DFT results

crystal	space group	theory	cell volume V [Å³]	number of atoms in the cell
MgVPd2	#123	r2SCAN meta-GGA	60.60	4